DFT results

Formula & Space group & Functional & Cell volume V (hexagonal axes, Z = 3) [Å³] \\
\hline
Cd3S2Se & R3m & vdW-DF-cx & 471.9 \\